compound	case	theory	remark	result
glassy O₀.₆La₀.₂Al₀.₂	nitrogen in an interstitial position, average over sites, Fermi level at the valence band maximum, referenced to the N₂ molecule	r2SCAN	the same calculation in HSE06 failed its lab check; a learned potential made the glass	formation energy in charge state +1 1.63 eV; formation energy in charge state 0 3.03 eV; formation energy in charge state -1 4.87 eV; formation energy in charge state -2 7.32 eV; formation energy in charge state -3 9.43 eV
glassy O₀.₆₆₆₇Te₀.₃₃₃₃	chlorine on the oxygen site, arithmetic mean over sites, Fermi level at E_V, with respect to molecular Cl₂ and molecular O₂	r2SCAN	the same calculation in HSE06 failed its lab check; a learned potential made the glass	formation energy in charge state +1 -0.09 eV; formation energy in charge state 0 2.12 eV; formation energy in charge state -1 3.74 eV
glassy O₀.₆Y₀.₄	copper in an interstitial position, E_F = E_VBM, μ_Cu = E(fcc Cu) per atom, average over sites	r2SCAN	the same calculation in HSE06 failed its lab check; a learned potential made the glass	formation energy in charge state +3 -2.39 eV; formation energy in charge state +2 -2.27 eV; formation energy in charge state +1 -1.25 eV; formation energy in charge state 0 2.29 eV; formation energy in charge state -1 5.23 eV
glassy O₀.₆La₀.₄	indium on the lanthanum site, mean over sites, Fermi level at the valence band's top, against tetragonal In and double hcp La	r2SCAN	the same calculation in HSE06 failed its lab check; a learned potential made the glass	formation energy in charge state +1 4.52 eV; formation energy in charge state 0 4.55 eV; formation energy in charge state -1 7.34 eV; formation energy in charge state -2 9.60 eV
cuprite dicopper oxide	neutral vacancy on the oxygen sublattice, charge state 0	HSE06	this method missed its lab check	defect formation energy (reference: ½ O₂, isolated molecule) 2.20 eV
glassy O₀.₆Al₀.₄	hafnium on the aluminum site, site-averaged, E_F at VBM, referenced to hcp Hf and fcc Al	r2SCAN	the same calculation in HSE06 failed its lab check; a learned potential made the glass	formation energy in charge state +1 -2.42 eV; formation energy in charge state 0 1.69 eV; formation energy in charge state -1 5.69 eV
glassy O₀.₆₆₆₇Zr₀.₃₃₃₃	phosphorus on the oxygen site, averaged across sites, E_F - E_VBM = 0 eV, reservoirs: black phosphorus and O₂ molecules	r2SCAN	the same calculation in HSE06 failed its lab check; a learned potential made the glass	formation energy in charge state +1 4.62 eV; formation energy in charge state 0 7.71 eV; formation energy in charge state -1 9.89 eV
rock salt magnesia	Schottky pair of positive- and negative-ion vacancies	RPA+ on HSE06's orbitals	not checked against measurements	formation energy for well-separated, fully charged defects 7.00 eV
glassy Al₀.₄₂₈₆O₀.₄₂₈₆N₀.₁₄₂₉	oxygen interstitial, average over sites, Fermi level at the valence band maximum, referenced to the O₂ molecule	HSE06	this method failed its lab check in oxides; a learned potential made the glass; the carrier often lies away from the defect	formation energy in charge state +1 -2.26 eV; formation energy in charge state -1 1.60 eV
glassy O₀.₆Sc₀.₄	carbon in an interstitial position, site average, E_F − E_V = 0, C reference: graphite	r2SCAN	the same calculation in HSE06 failed its lab check; a learned potential made the glass	formation energy in charge state -2 10.04 eV; formation energy in charge state -3 13.64 eV; formation energy in charge state -4 16.58 eV
glassy O₀.₆₆₆₇Ge₀.₃₃₃₃	oxygen interstitial, average over sites, Fermi level at the valence band maximum, referenced to the O₂ molecule	HSE06	this method failed its lab check; a learned potential made the glass	formation energy in charge state +1 -0.43 eV; formation energy in charge state 0 1.16 eV; formation energy in charge state -1 4.87 eV; formation energy in charge state -2 7.87 eV
amorphous Hf2Si2O5N2	As on Si's site, mean over sites, Fermi level at the valence band's top, against black As and Si	r2SCAN	the same calculation in HSE06 failed its lab check in oxides; a learned potential made the glass	formation energy in charge state +1 3.77 eV; formation energy in charge state 0 5.96 eV; formation energy in charge state -1 6.48 eV